First-principles data

crystal & space group & functional & result \\
\hline
Au$_6$GaAl$_3$ & P2$_1$/m & r2SCAN meta-GGA & energy above the convex hull 51 meV/atom; crystal binding energy relative to isolated atoms 3.69 eV atom⁻¹; DOS at E$_F$ 0.23 per eV per atom; bare electronic specific heat coefficient γ 5.5 mJ/(mol K²); mass per unit volume 12.73 g/cm3; SOC-corrected formation energy -0.290 eV atom⁻¹ \\
VMo$_4$Rh$_5$ & Pmmm & r2SCAN meta-GGA & energy above the convex hull 24 meV/atom; crystal binding energy relative to isolated atoms 5.66 eV atom⁻¹; DOS at E$_F$ 0.61 per eV per atom; bare electronic specific heat coefficient γ 14.4 mJ/(mol K²); mass per unit volume 11.04 g/cm3 \\
La2Pt3AgAs4 & P-4m2 & r2SCAN meta-GGA & energy above the convex hull 110 meV/atom; crystal binding energy relative to isolated atoms 4.88 eV atom⁻¹; DOS at E$_F$ 0.27 per eV per atom; bare electronic specific heat coefficient γ 6.3 mJ/(mol K²); mass per unit volume 10.45 g/cm3; SOC-corrected formation energy -0.935 eV atom⁻¹ \\
Ta$_2$VRu$_5$B$_2$ & P4/mbm & r2SCAN meta-GGA & energy above the convex hull 0.0 meV/atom; crystal binding energy relative to isolated atoms 7.03 eV atom⁻¹; DOS at E$_F$ 0.24 per eV per atom; bare electronic specific heat coefficient γ 5.7 mJ/(mol K²); mass per unit volume 12.3 g/cm3; SOC-corrected formation energy -0.585 eV atom⁻¹ \\
ZrV5P3 & P21/m & r2SCAN meta-GGA & energy above the convex hull 2 meV/atom; crystal binding energy relative to isolated atoms 5.35 eV atom⁻¹; DOS at E$_F$ 0.43 per eV per atom; bare electronic specific heat coefficient γ 9.00 mJ/(mol K²); mass per unit volume 5.96 g/cm3 \\
Ca$_2$Pt$_6$GeAs & Pmmn & r2SCAN meta-GGA & energy above the convex hull 60 meV/atom; crystal binding energy relative to isolated atoms 5.27 eV atom⁻¹; DOS at E$_F$ 0.46 per eV per atom; bare electronic specific heat coefficient γ 10.8 mJ/(mol K²); mass per unit volume 11.82 g/cm3; SOC-corrected formation energy -0.727 eV atom⁻¹ \\
Sc$_6$Si$_2$SeS$_3$ & C2/m & r2SCAN meta-GGA & energy above the convex hull 32 meV/atom; crystal binding energy relative to isolated atoms 5.38 eV atom⁻¹; DOS at E$_F$ 0.30 per eV per atom; bare electronic specific heat coefficient γ 8.5 mJ/(mol K²); mass per unit volume 3.62 g/cm3 \\
ScTi$_4$N$_5$ & Immm & r2SCAN meta-GGA & energy above the convex hull 13 meV/atom; crystal binding energy relative to isolated atoms 6.65 eV atom⁻¹; DOS at E$_F$ 0.37 per eV per atom; bare electronic specific heat coefficient γ 8.6 mJ/(mol K²); mass per unit volume 5.19 g/cm3 \\